{"formula": "AuTl2KO2", "sg": "Pnnm, #58", "xc": "r²SCAN+rVV10", "avg. Bader vol. (K) [Å^3]": 19.2, "avg. Bader vol. (Tl) [Å^3]": 29.7, "avg. Bader vol. (Au) [Å^3]": 28.2, "avg. Bader vol. (O) [Å^3]": 13.5}
{"formula": "Mg2SiB2", "sg": "P-6m2, #187", "xc": "DFT (r2SCAN)", "width of the energy window where the principal components of Re ε differ in sign [eV]": 0.36, "C*_ab": 13, "CIELAB lightness": 85, "a*": 2, "b*": 13, "smallest principal value of ħω_p [eV]": 2.98}
{"formula": "Cu6FeGeS8", "sg": "F-43m", "xc": "hybrid DFT (HSE06)", "computed energy gap for one spin direction [eV]": 1.90}
{"formula": "La4GeAsSe2", "sg": "Imma, #74", "case": "Imma order with 46% unlike pairs", "xc": "DFT (r2SCAN)", "formation energy from the elements [eV/atom]": -1.9}
{"formula": "SnInV4C2", "sg": "P-6m2, #187", "xc": "DFT (r2SCAN)", "elastic stiffness C11 [GPa]": 281, "elastic stiffness C12 [GPa]": 85.6, "elastic stiffness C13 [GPa]": 86.3, "elastic stiffness C33 [GPa]": 245, "elastic stiffness C44 [GPa]": 97.1}
{"formula": "In3Zr2Y4N3", "sg": "C2/c, #15", "xc": "DFT (r2SCAN)", "DOS at the Fermi level [per eV per atom]": 0.45}
{"formula": "GaHg2AgS4", "sg": "I-42m, #121", "case": "+2% biaxial strain in the (001) plane", "xc": "HISS+SOC", "lowest ω_opt(Γ) (< 0 if imaginary) [cm⁻¹]": 31.46}
{"formula": "amorphous Si55C45 at 2.680 g/cm³", "xc": "r²SCAN+rVV10", "remark": "a learned potential made the glass; this method failed its lab check; its conductivities tend to be low", "harmonic (Allen-Feldman) thermal conductivity at 100 K [W/(m K)]": 0.502, "harmonic (Allen-Feldman) thermal conductivity at 150 K [W/(m K)]": 0.789, "harmonic (Allen-Feldman) thermal conductivity at 200 K [W/(m K)]": 0.987, "harmonic (Allen-Feldman) thermal conductivity at 250 K [W/(m K)]": 1.12, "harmonic (Allen-Feldman) thermal conductivity at 400 K [W/(m K)]": 1.32, "harmonic (Allen-Feldman) thermal conductivity at 500 K [W/(m K)]": 1.38}
{"formula": "NpSr3O6", "sg": "R-3, #148", "xc": "r²SCAN+U", "V_zz(Sr) [×10²¹ V/m²]": -3.86, "η of the EFG at Sr": 0.25, "absolute value of eQV_zz/h at the strontium nucleus [MHz]": 28.5, "position of the highest-frequency peak in the strontium NQR spectrum [MHz]": 4.72}
{"formula": "In2Ca3P4", "sg": "Pnnm, #58", "xc": "DFT (r2SCAN)", "static ε_r": 19}
{"formula": "Ba4Nb2O9", "sg": "P63/m", "case": "(0001) surface, ending in half a plane of Ba over 3 O, from the bulk band edges", "xc": "DFT (r2SCAN)", "surface electron affinity χ [eV]": -0.7}
{"formula": "Au6AlGe", "sg": "I4/mmm", "xc": "DFT (r2SCAN)", "calculated density [g/cm^3]": 15.2}
{"formula": "stannite SnBeCu2S4", "xc": "DFT (r2SCAN)", "c-axis lattice thermal conductivity at 300 K from the Boltzmann transport equation with r2SCAN [W/(m K)]": 6.88}
{"formula": "TiMoAl4", "sg": "I-4m2", "case": "neutral Al vacancy (next to 8 Al and 4 Ti), 48-atom cell, from the pure elements", "xc": "DFT (PBEsol)", "remark": "doubtful: it relaxed to a cell whose proportions differ from the given one's by over 8%", "ΔE_f [eV]": 1.7}
{"formula": "MoHfN2", "sg": "P63/mmc, #194", "xc": "hybrid DFT (HSE06)", "calculated density [g/cm^3]": 11.52, "ΔE vs. competing phases [meV per atom]": 432}
{"formula": "Sn3PtS8", "sg": "P2/m, #10", "case": "carriers: electrons, per-atom: 0.02", "xc": "DFT (r2SCAN)", "r2SCAN-calculated critical temperature for superconductivity at an electron doping level of 0.02 per atom [K]": 0.3, "anisotropic T_c at a doping of 0.02 electrons per atom (r2SCAN) [K]": 0.2, "electron-phonon coupling strength calculated with r2SCAN for 0.02 added electrons per atom": 0.33, "ω_log (r2SCAN, electron doping of 0.02 e/atom) [meV]": 24.4}
{"formula": "RhCs2Br5", "sg": "I4mm, #107", "xc": "hybrid DFT (HSE06)", "computed band-gap energy [eV]": 2.0}
{"formula": "AlRuZr", "sg": "Cmcm, #63", "xc": "AM05", "near-Fermi-level density of states (DOS, window half-width ≈ 0.2 eV) [states/eV per atom]": 0.580}
{"formula": "NpCaKBr6", "sg": "P-31c, #163", "xc": "r²SCAN+U", "η of the EFG at Br": 0.46, "absolute value of eQV_zz/h at the bromine nucleus [MHz]": 56.2, "position of the highest-frequency peak in the bromine NQR spectrum [MHz]": 29.1}
{"formula": "silicon-I", "case": "defect pair of a substitutional boron dopant and a substitutional tin dopant", "xc": "hybrid DFT (HSE06)", "association energy (p-type limit, E_F = E_v, positive if bound) [eV]": 0.18, "association energy (E_F = E_v + E_g/2, positive if bound) [eV]": 0.18, "association energy (n-type limit, E_F = E_c, positive if bound) [eV]": 0.18, "association energy (neutral defects, positive if bound) [eV]": 0.18}
{"formula": "NaScCr2O8·2H2O", "sg": "C2/c, #15", "xc": "hybrid DFT (HSE06)", "computed band-gap energy [eV]": 4.2}
{"formula": "ordered Mg0.5Zn0.5O(100) surface", "sg": "P4/nmm, #129", "case": "6.0 Å film", "xc": "hybrid DFT (HSE06)", "surface ionization energy [eV]": 5.7}
{"formula": "amorphous Si20Ge17As5Te58", "xc": "a learned potential", "mass density (ρ) [g/cm^3]": 4.647, "atomic number density ρ_0 [atoms/nm³]": 29.238, "average coordination number": 2.812}
{"formula": "TiK8P4", "sg": "Fd-3m, #227", "xc": "r²SCAN+rVV10", "volume [Å3/atom]": 32}
{"formula": "Ga3Pu5", "sg": "I4/mcm, #140", "xc": "DFT (r2SCAN)", "intraband plasma frequency [eV]": 2.19, "√⟨v_F²⟩ [×10⁵ m/s]": 2.08, "interconnect figure of merit ρλ [×10⁻¹⁶ Ω m²]": 28.9, "ħω_p,min [eV]": 1.65, "maximum plasma energy ħω_p [eV]": 2.99, "product of bulk resistivity and mean free path (ρ_0λ) along the optimal axis [×10⁻¹⁶ Ω m²]": 18.2}
{"formula": "Pb4Mn", "sg": "Fmmm, #69", "case": "on the lattice of MnSn4", "xc": "MVS", "near-Fermi-level density of states (DOS, window half-width ≈ 0.4 eV) [states/eV per atom]": 0.474, "maximum local spin moment [Bohr magnetons]": 3.250}
{"formula": "PdNiFe2", "sg": "I4/mmm, #139", "xc": "r²SCAN + SOC", "local orbital moment on Ni for spin quantisation along the c axis [Bohr magnetons]": 0.043, "orbital contribution to the Ni magnetic moment with spins oriented along the a axis [Bohr magnetons]": 0.048}
{"formula": "Ag3Au", "sg": "P63/mmc, #194", "xc": "DFT (PBEsol)", "near-Fermi-level density of states (DOS, window half-width ≈ 0.2 eV) [states/eV per atom]": 0.302}
{"formula": "Ga2Cr2YC", "sg": "P4/mmm, #123", "xc": "DFT (r2SCAN)", "near-Fermi-level density of states (DOS, window half-width ≈ 0.2 eV) [states/eV per atom]": 0.272, "spin polarisation near the Fermi level [%]": 9.17, "maximum local spin moment [Bohr magnetons]": 1.809}
{"formula": "VCu3Te3S", "sg": "R3m, #160", "xc": "DFT (r2SCAN)", "B/G": 1.64, "longitudinal wave velocity [km s⁻¹]": 3.49, "shear wave velocity [km s⁻¹]": 2.02, "average acoustic velocity [km s⁻¹]": 2.24, "θ_D [K]": 231, "minimum lattice thermal conductivity κ_min [W/(m K)]": 0.50}
{"formula": "SrV2F12", "sg": "P-4m2", "xc": "r²SCAN+rVV10", "V_zz(Sr) [×10²¹ V/m²]": 1.97, "η of the EFG at Sr": 0.00, "absolute value of eQV_zz/h at the strontium nucleus [MHz]": 14.5, "position of the highest-frequency peak in the strontium NQR spectrum [MHz]": 2.42, "V_zz(V) [×10²¹ V/m²]": 1.59, "η of the EFG at V": 0.99}
{"formula": "Nb4SbS8", "sg": "P63/mmc", "xc": "DFT (r2SCAN)", "avg. Bader vol. (Nb) [Å^3]": 13.2, "avg. Bader vol. (Sb) [Å^3]": 21.6, "avg. Bader vol. (S) [Å^3]": 24.4}